Computed values

KAl2(PO4)2(OH)·4H2O [Pba2] / r2SCAN+rVV10 / isochoric heat capacity (50 K) 40 J/(mol K) / isochoric heat capacity (100 K) 124 J/(mol K) / isochoric heat capacity (200 K) 262 J/(mol K) / isochoric heat capacity (298 K) 351 J/(mol K) / isochoric heat capacity (600 K) 494 J/(mol K) / isochoric heat capacity (1000 K) 567 J/(mol K)
La2Ga3Ge [Pmm2] / DFT (r2SCAN) / energy above hull 0.0 meV/atom / cohesive energy 4.23 eV/atom / states at Fermi level 0.38 per eV per atom / unenhanced Sommerfeld coefficient 5.34 mJ/(mol K²) / density 6.58 g/cm³
Pd5Al6 [P-3m1] / a learned potential, harmonic, at constant volume, without any electrons' part, on a structure that the potential relaxed and DFT didn't / harmonic heat capacity at 298 K by a learned potential 252 J/(mol K)
CsLuS2 [R-3m] / r2SCAN+rVV10 / isochoric heat capacity (50 K) 36.4 J/(mol K) / isochoric heat capacity (100 K) 65.6 J/(mol K) / isochoric heat capacity (200 K) 88.0 J/(mol K) / isochoric heat capacity (298 K) 94.0 J/(mol K) / isochoric heat capacity (600 K) 98.4 J/(mol K) / isochoric heat capacity (1000 K) 99.2 J/(mol K)
La2PdPtP2 [P-6m2] / DFT (r2SCAN) / energy above hull 2 meV/atom / cohesive energy 5.56 eV/atom / states at Fermi level 0.23 per eV per atom / unenhanced Sommerfeld coefficient 3.24 mJ/(mol K²) / density 8.38 g/cm³ / formation energy with spin-orbit coupling -1.487 eV/atom
AgAuF4 [I4/mcm] / DFT (r2SCAN) / vibrational entropy (50 K) 28.8 J/(mol K) / vibrational entropy (100 K) 73.2 J/(mol K) / vibrational entropy (200 K) 141.6 J/(mol K) / vibrational entropy (298 K) 191.4 J/(mol K) / vibrational entropy (600 K) 288.0 J/(mol K) / vibrational entropy (1000 K) 362.4 J/(mol K)
CrSnO4 [P21/c] / r2SCAN+U / isochoric heat capacity (50 K) 9.6 J/(mol K) / isochoric heat capacity (100 K) 35.4 J/(mol K) / isochoric heat capacity (200 K) 82.2 J/(mol K) / isochoric heat capacity (298 K) 109.2 J/(mol K) / isochoric heat capacity (600 K) 136.8 J/(mol K) / isochoric heat capacity (1000 K) 144.6 J/(mol K)
SiO2 [C2/c] / a learned potential, harmonic, at constant volume, on a structure that the potential relaxed and DFT didn't / harmonic heat capacity at 298 K by a learned potential 43.5 J/(mol K); vs lab value: SiO2 (alpha, P3121): heat capacity = 44.43 J/(mol K) (298 K)
Hf₀.₈₂Si₀.₁₃Y₀.₀₅O₁.₉₇₅ glass / r2SCAN+rVV10 (remark: a learned potential made the glass) / vibrational entropy at 300 K 2.37 k_B per atom / zero-point energy 71.8 meV/atom
rock-salt InSe [Fm-3m] / DFT (r2SCAN) / energy above hull 134 meV/atom / cohesive energy 3.01 eV/atom / states at Fermi level 0.51 per eV per atom / unenhanced Sommerfeld coefficient 2.40 mJ/(mol K²) / density 6.39 g/cm³; vs lab value: InSe (phase not stated): density = 5560 kg/m³, or 5.56 g/cm³
YRu2Zn3 [P6/mmm] / DFT (r2SCAN) / energy above hull 55 meV/atom / cohesive energy 3.76 eV/atom / states at Fermi level 0.69 per eV per atom / unenhanced Sommerfeld coefficient 9.72 mJ/(mol K²) / density 8.23 g/cm³
La3IrSe2 [Fddd] / r2SCAN+rVV10 / energy above hull 6 meV/atom / cohesive energy 6.05 eV/atom / states at Fermi level 0.58 per eV per atom / unenhanced Sommerfeld coefficient 8.16 mJ/(mol K²) / density 7.54 g/cm³ / formation energy with spin-orbit coupling -1.760 eV/atom